Calculated properties

compound, space group, functional, result
In3GaS2Te4, P1, PBEsol, mean atomic volume 31.5 A^3/atom
BaFe2P2, I4/mmm, r2SCAN, averaged Ba self-IFC 60 N/m; averaged Fe self-IFC 164 N/m; averaged P self-IFC 148 N/m
CrNbO4, I-4m2, r2SCAN+U shifted to the HSE06 gap, calculated optical absorption onset relative to Eg 0.33 eV; direct-transition absorption onset at α = 10 × 10⁴ cm⁻¹ 3.74 eV; α_direct at λ = 589 nm 0.00 per μm; photovoltaic efficiency limit of a 0.5 μm film from direct optical transitions 10.4 %
Sr2BaAl, P4mm, PBEsol, softest optical mode frequency at q = 0 (negative if unstable) 52.29 cm⁻¹